Simulation summary

CuTiCl6 (No. 2) was studied in r2SCAN+U+rVV10, where its saturation magnetization equals 0.00 T and its energy of the lowest non-ferromagnetic order relative to the ferromagnetic state equals -70 meV per magnetic atom.
Ba5Mo2Tc2O15 (No. 194) was studied in r2SCAN+U, where its saturation magnetization equals 0.00 T and its energy of the lowest non-ferromagnetic order relative to the ferromagnetic state equals -79 meV per magnetic atom.
NiTcO3 (No. 163) was studied in r2SCAN+U, where its saturation magnetization equals 0.00 T and its energy of the lowest non-ferromagnetic order relative to the ferromagnetic state equals -185 meV per magnetic atom.
VO (vanadium monoxide) (No. 59) was studied in r2SCAN+U, where its saturation magnetization equals 0.00 T and its energy of the lowest non-ferromagnetic order relative to the ferromagnetic state equals -329.4 meV per magnetic atom.
Within DFT-r2SCAN, Ca2NbMoO6 (No. 14) is found to have a saturation magnetization of 0.00 T and an energy of the lowest non-ferromagnetic order relative to the ferromagnetic state of -67.6 meV per magnetic atom.
Within r2SCAN+U, corundum-type V2O3 (R-3c) is found to have a saturation magnetization of 0.00 T.